| Compound | Space group | Theory | E_vac − EF [eV] |
|---|---|---|---|
| cubic In8SnO8 (3 3 1) | Fm-3m | DFT-r2SCAN | 4.36 |